FeCu2Sn4 (I4/mmm); HSE03; cell volume: 264.5 Å³; number of formula units Z: 2; volume per atom: 18.89 Å³
orthorhombic Ba4Al4P4ON (No. 65); PBEsol; cell volume (28 atoms): 666.5 Å³; volume per atom: 23.80 Å³
monoclinic InGaPBi (No. 8); PBE; cell volume (Z = 6): 718.0 Å³
orthorhombic Al3BSb2As2 (No. 25); SevenNet-0 (machine-learned potential); cell volume (Z = 1): 186.8 Å³; volume per atom: 23.35 Å³
monoclinic SiGe2N4 (No. 6); PBE; cell volume (Z = 2): 167.6 Å³; volume per atom: 11.97 Å³
tetragonal HfNi12Al3 (No. 123); r2SCAN; cell volume: 181.9 Å³; number of formula units Z: 1
orthorhombic Cu3PS4 (No. 31); vdW-DF3-opt2; cell volume (Z = 2): 276.2 Å³; volume per atom: 17.26 Å³
rhombohedral Al5N3P2 (No. 160); PBEsol; cell volume (hexagonal axes): 415.4 Å³; number of formula units Z: 3
PbWS4 (I41/a); PBE; cell volume: 646.4 Å³; number of formula units Z: 4
Pt3Rh3Al2 (Pmmm); PBEsol; cell volume: 112.1 Å³; number of formula units Z: 1
triclinic NaCu2ZrCl8 (No. 2); r2SCAN+U+rVV10; cell volume: 286.0 Å³; number of formula units Z: 1
rhombohedral AuCuCl6 (No. 148); PBEsol; cell volume (hexagonal axes, Z = 3): 523.8 Å³
orthorhombic Co5Al6 (No. 71); r2SCAN+rVV10; cell volume: 265.3 Å³; number of formula units Z: 2
monoclinic Li8PbHg4Sn3Te16 (No. 6); r2SCAN+rVV10; cell volume (Z = 1): 1044 Å³
trigonal CdZnS2 (No. 156); PBE; cell volume: 184.4 Å³; number of formula units Z: 2
orthorhombic NbMoSn2 (No. 25); r2SCAN; cell volume: 1505 Å³; number of formula units Z: 18; volume per atom: 20.90 Å³